DFT results

Interstitial Se in Ta6V7 (R-3m) was studied in r²SCAN (remark: with the framework broken), where its interstitial selenium binding energy equals -1.28 eV.
Within r²SCAN, double perovskite Sr2HoSbO6 is found to have a splitting of the top two valence bands of 0.00 eV.
Within r²SCAN, TiTe5 (Cmcm) is found to have a spin polarization P of the electric current (P < 0 for minority spin) of 0.00 %, a smallest unscreened plasma frequency for any polarisation direction of 0.36 eV, a maximum plasma frequency over all directions of 2.91 eV, a ρλ product of 57.5 10⁻¹⁶ Ω m², a ρ_0λ along the optimal transport axis of 35.3 10⁻¹⁶ Ω m² and an rms electron velocity at the Fermi level of 5.67 10⁵ m/s.
Lu4S4TeSe (C2/m) was studied in GGA-PBEsol, where its polycrystalline transverse sound velocity equals 2.123 km s⁻¹ and its Debye temperature derived from elastic moduli equals 237.2 K.
Ba2MnSe3 (Pnma) was studied in r²SCAN+rVV10, where its elastic stiffness C11 equals 61.8 GPa, its elastic stiffness C12 equals 32.3 GPa, its elastic stiffness C13 equals 27.1 GPa, its elastic stiffness C22 equals 76.0 GPa, its elastic stiffness C23 equals 25.0 GPa and its elastic stiffness C33 equals 73.3 GPa.
A neutral Al vacancy (next to 2 N) in Ga4Al4N5As3 (Cm) (32-atom cell, from the pure elements) was studied in HSE (remark: doubtful: it includes the strain energy of another functional's geometry), where its ΔE_f equals 3.08 eV.
Within r²SCAN, a Ti atom occupying a W lattice site in 2H-tungsten diselenide is found to have a (-/0) thermodynamic transition level above the valence band edge of 0.12 eV and a (2-/-) thermodynamic transition level above the valence band edge of 0.51 eV.
Lu2SeS2 (Immm) was studied in r²SCAN+rVV10, where its formation energy from the elements equals -2.25 eV per atom.